According to AMSET without the carriers' screening of phonons (r2SCAN's bands fitted to HSE06's, with spin-orbit coupling), BaAgTeF (space group P4/nmm) has a share of polar phonons in the pure crystal's scattering of holes at 600 K of 99 %, a ratio of the best axis's peak power factor with holes at 600 K by AMSET to the worst axis's at that doping of 500.8, a peak power factor with holes at 600 K by AMSET along the best axis of 4.1 μW/(cm K²), a conductivity with 10¹⁹ holes per cm³ at 600 K by AMSET of 11 S/cm and a mobility with 10¹⁹ holes per cm³ at 600 K by AMSET of 7 cm²/(V s).

At the AMSET without the carriers' screening of phonons (r2SCAN's bands fitted to HSE06's, with spin-orbit coupling) level, monoclinic TaNbO₄ (space group C2/m) shows a share of polar phonons in the pure crystal's scattering of holes at 600 K of 79 %, a ratio of the best axis's peak power factor with holes at 600 K by AMSET to the worst axis's at that doping of 6.8, a peak power factor with holes at 600 K by AMSET along the best axis of 7.0 μW/(cm K²), a conductivity with 10¹⁹ holes per cm³ at 600 K by AMSET of 2 S/cm and a mobility with 10¹⁹ holes per cm³ at 600 K by AMSET of 1 cm²/(V s).

According to AMSET without the carriers' screening of phonons (r2SCAN's bands fitted to HSE06's, with spin-orbit coupling), cubic K₂Zn₃Sn₂Sb₆ (space group I4̄3m) (temperature: 600, bands: hse06, carriers: holes, doping: 19) has a share of polar phonons in the pure crystal's scattering of holes at 600 K of 74 %, a rate at which polar phonons scatter holes in the pure crystal at 600 K of 52.5 per ps, a conductivity with 10¹⁹ holes per cm³ at 600 K by AMSET of 58 S/cm and a Seebeck coefficient with 10¹⁹ holes per cm³ at 600 K by AMSET of 502 μV/K.